Compound; Space group; Functional; Result
Ir6 V1 W1; P-6m2, No. 187; r²SCAN; ρλ figure of merit along the worst transport axis 13.4 ×10⁻¹⁶ Ω m²
Ba1 Ga2 Ir1 Mg1; P4/mmm, No. 123; r²SCAN; "ρλ figure of merit along the worst transport axis 31.0 ×10⁻¹⁶ Ω m²; spin polarisation of the current 15 %"